Simulation summary

X2-scandium monosilicate in #15; r²SCAN; per cent change in a-axis length for a unit-cell volume change of 1 per cent: 0.10; Δb/b (%) per 1% ΔV/V: 0.28; Δc/c (%) per 1% ΔV/V: 0.51
1T-platinum(IV) selenide in #164; r²SCAN+rVV10; per cent change in a-axis length for a unit-cell volume change of 1 per cent: -0.06; Δc/c (%) per 1% ΔV/V: 1.11
inverse spinel dizinc stannate in #91; r²SCAN; per cent change in a-axis length for a unit-cell volume change of 1 per cent: 0.33; Δc/c (%) per 1% ΔV/V: 0.35
intermetallic MgGa<sub>2</sub> in #194; r²SCAN; per cent change in a-axis length for a unit-cell volume change of 1 per cent: 0.28; Δc/c (%) per 1% ΔV/V: 0.44
CuCd2GaTe4 in I-42m; r²SCAN+rVV10; per cent change in a-axis length for a unit-cell volume change of 1 per cent: 0.36; Δc/c (%) per 1% ΔV/V: 0.28
YAl3O6 in C2/c; r²SCAN; per cent change in a-axis length for a unit-cell volume change of 1 per cent: 0.32; Δb/b (%) per 1% ΔV/V: 0.39; Δc/c (%) per 1% ΔV/V: 0.33
titanium boride Ti<sub>3</sub>B<sub>4</sub> in #71; r²SCAN; per cent change in a-axis length for a unit-cell volume change of 1 per cent: 0.29; Δb/b (%) per 1% ΔV/V: 0.38; Δc/c (%) per 1% ΔV/V: 0.33
GeO<sub>4</sub>V in #65; r²SCAN+U; per cent change in a-axis length for a unit-cell volume change of 1 per cent: 0.37; Δb/b (%) per 1% ΔV/V: 0.38; Δc/c (%) per 1% ΔV/V: 0.25
intermetallic RuSn<sub>2</sub> in #140; r²SCAN; per cent change in a-axis length for a unit-cell volume change of 1 per cent: 0.32; Δc/c (%) per 1% ΔV/V: 0.36
AgAs<sub>2</sub>F<sub>12</sub> in #2; r²SCAN+rVV10; per cent change in a-axis length for a unit-cell volume change of 1 per cent: 0.51; Δb/b (%) per 1% ΔV/V: 0.27; Δc/c (%) per 1% ΔV/V: 0.27
intermetallic ZrNiGa in #189; r²SCAN; per cent change in a-axis length for a unit-cell volume change of 1 per cent: 0.33; Δc/c (%) per 1% ΔV/V: 0.34
Bi<sub>2</sub>OS<sub>2</sub> in #129; r²SCAN+rVV10; per cent change in a-axis length for a unit-cell volume change of 1 per cent: 0.20; Δc/c (%) per 1% ΔV/V: 0.61